* CoY₄Se₃ in P2/c: r²SCAN elastic constant C46 9.7 GPa
* Ir₄ZrY₃ in P4/mmm: r²SCAN elastic constant C11 197 GPa, elastic constant C12 119 GPa, elastic constant C13 127 GPa, elastic constant C33 222 GPa, elastic constant C44 57.9 GPa, elastic constant C66 54.9 GPa
* SnSrBa₂Se₄ in P2/m: r²SCAN+rVV10 elastic constant C11 77.0 GPa, elastic constant C12 24.3 GPa, elastic constant C13 35.0 GPa, elastic constant C22 75.4 GPa, elastic constant C23 34.1 GPa, elastic constant C33 67.2 GPa
* BaCdOSe in P63mc: r²SCAN+rVV10 elastic constant C11 91.0 GPa, elastic constant C12 50.9 GPa, elastic constant C13 37.8 GPa, elastic constant C33 63.2 GPa, elastic constant C44 25.1 GPa
* InAuCu in Imma: r²SCAN elastic constant C11 129 GPa, elastic constant C12 72.7 GPa, elastic constant C13 97.6 GPa, elastic constant C22 164 GPa, elastic constant C23 98.5 GPa, elastic constant C33 136 GPa
* Pt₆MnTi₅ in Immm: r²SCAN elastic constant C11 271 GPa, elastic constant C12 150 GPa, elastic constant C13 170 GPa, elastic constant C22 344 GPa, elastic constant C23 150 GPa, elastic constant C33 272 GPa
* MoW₃Te₂Se₆ in P3m1: r²SCAN+rVV10 elastic constant C11 184 GPa, elastic constant C12 38.3 GPa, elastic constant C13 11.3 GPa, elastic constant C33 48.2 GPa, elastic constant C44 16.7 GPa, elastic constant C14 0.0 GPa
* KCO2N3 in P21/c: r²SCAN elastic constant C46 1.7 GPa
* HgAg₂GeTe₄ in I4̄2m: r²SCAN+rVV10 elastic constant C11 55.9 GPa, elastic constant C12 39.1 GPa, elastic constant C13 41.1 GPa, elastic constant C33 56.5 GPa, elastic constant C44 18.4 GPa, elastic constant C66 19.2 GPa
* FeMnCuO₄ in P4₁22: r²SCAN+U elastic constant C11 263 GPa, elastic constant C12 110 GPa, elastic constant C13 137 GPa, elastic constant C33 228 GPa, elastic constant C44 77.1 GPa, elastic constant C66 49.1 GPa
* Sn₂Cu₄MgSc in P4/mmm: r²SCAN elastic constant C11 183 GPa, elastic constant C12 38.3 GPa, elastic constant C13 85.6 GPa, elastic constant C33 122 GPa, elastic constant C44 51.4 GPa, elastic constant C66 17.5 GPa
* Ta₆PbCs₂Cl₁₈ in R3̄: r²SCAN elastic constant C15 -5.2 GPa
* Cr2XeF10 in P-1: r²SCAN+U+rVV10 elastic constant C44 14.3 GPa, elastic constant C55 13.9 GPa, elastic constant C66 8.6 GPa, elastic constant C14 -3.7 GPa, elastic constant C15 3.0 GPa, elastic constant C16 0.5 GPa
* InSbTe4 in C2/m: r²SCAN+rVV10 elastic constant C44 11.2 GPa, elastic constant C55 7.4 GPa, elastic constant C66 25.2 GPa, elastic constant C15 4.5 GPa, elastic constant C25 1.7 GPa, elastic constant C35 -4.2 GPa
* Sc3Co7B2 in R-3m: r²SCAN elastic constant C11 245 GPa, elastic constant C12 128 GPa, elastic constant C13 110 GPa, elastic constant C33 285 GPa, elastic constant C44 76.0 GPa, elastic constant C14 8.5 GPa
* CoCr₃N in Cmcm: r²SCAN elastic constant C11 261 GPa, elastic constant C13 36.7 GPa, elastic constant C23 96.6 GPa, elastic constant C33 235 GPa
* TaCs₃S₄ in Pnma: r²SCAN+rVV10 elastic constant C44 5.7 GPa, elastic constant C55 7.4 GPa, elastic constant C66 5.8 GPa
* Ni₈ScP₂ in C2/m: r²SCAN elastic constant C46 -5.0 GPa
* ZnMn₄Ta in F4̄3m: r²SCAN elastic constant C11 225 GPa, elastic constant C12 73.2 GPa, elastic constant C44 98.6 GPa
* PdMo₃N in Cmmm: r²SCAN elastic constant C11 485 GPa, elastic constant C12 215 GPa, elastic constant C13 156 GPa, elastic constant C22 426 GPa, elastic constant C23 174 GPa, elastic constant C33 539 GPa
* Cu₄Mg₈La in I4/mmm: r²SCAN elastic constant C11 117 GPa, elastic constant C12 25.4 GPa, elastic constant C13 30.8 GPa, elastic constant C33 110 GPa, elastic constant C44 15.4 GPa, elastic constant C66 15.2 GPa
* Hf₅CN₄ in R3̄m: r²SCAN elastic constant C11 494 GPa, elastic constant C12 152 GPa, elastic constant C13 174 GPa, elastic constant C33 471 GPa, elastic constant C44 201 GPa, elastic constant C14 39.2 GPa
* InAgTeS in Cc: r²SCAN+rVV10 elastic constant C11 68.5 GPa, elastic constant C12 34.5 GPa, elastic constant C13 43.9 GPa, elastic constant C22 73.2 GPa, elastic constant C23 47.1 GPa, elastic constant C33 60.8 GPa
* CrFeGaC in P-3m1: r²SCAN elastic constant C11 296 GPa, elastic constant C12 99.4 GPa, elastic constant C13 89.0 GPa, elastic constant C33 296 GPa, elastic constant C44 91.3 GPa, elastic constant C14 -2.7 GPa